formula & case & functional & remark & result \\
\hline
melt-quenched amorphous La2O3 & Ti replacing La & hybrid DFT (HSE06) & this method missed its lab check; a learned potential made the glass & σ of the vertical level E − EV over sites, q = 0 → +1 0.39 eV; σ of the vertical level E − EV over sites, q = -1 → 0 0.23 eV \\
melt-quenched amorphous Si2N2O & Bi replacing Si & hybrid DFT (HSE06) & this method missed its lab check in oxides; a learned potential made the glass; only 2 of 6 sites gave a value & σ of the vertical level E − EV over sites, q = 0 → +1 0.99 eV \\